Simulation summary

Calculations on KAu (Fm-3m) with SevenNet-0 (machine-learned potential) yield a unit cell volume (Z = 4) of 338.6 Å³.
Calculations on GeNb3S6 (P63/mcm) with r2SCAN+rVV10 yield a unit cell volume (Z = 2) of 389.6 Å³.
Calculations on Pb7SSe4Te2 (R-3m, no. 166) with DFT (r2SCAN) yield a unit cell volume (hexagonal axes, 42 atoms) of 1281 Å³.
With PET-OMAD-S (machine-learned potential), we obtain for VW3Si4 (Pmm2) a unit cell volume (8 atoms) of 113.7 Å³.
With DFT (PBEsol), we obtain for Zr2TiFe2Cu (I4/mmm, no. 139) a unit cell volume (24 atoms) of 357.3 Å³ and a volume per atom of 14.89 Å³.
With DFT (r2SCAN), we obtain for Hf4NbZn5 (P4/mmm, no. 123) a unit cell volume (Z = 1) of 173.2 Å³.
With LAK, we obtain for wurtzite indium antimonide (P63mc, no. 186) a unit cell volume of 150.7 Å³ and a number of formula units Z of 2.
With DFT (PBEsol), we obtain for Ti3Pt3Sn2Si (P3m1) a unit cell volume of 166.5 Å³ and a number of atoms in the cell of 9.
Calculations on KRbInAgCl6 (F-43m, no. 216) with DFT (PBEsol) yield a unit cell volume of 1089 Å³ and a number of formula units Z of 4.
With DFT (PBEsol), we obtain for Ir2Co3Ni (C2/m, no. 12) a unit cell volume (Z = 2) of 141.6 Å³.
With PET-OMat-S (machine-learned potential), we obtain for MgCuF4 (Cmmm, no. 65) a unit cell volume (12 atoms) of 138.1 Å³ and a volume per atom of 11.51 Å³.
Calculations on ZnGaSi2P4 (C2, no. 5) with r2SCAN+rVV10 yield a unit cell volume of 2470 Å³, a number of atoms in the cell of 128 and a volume per atom of 19.30 Å³.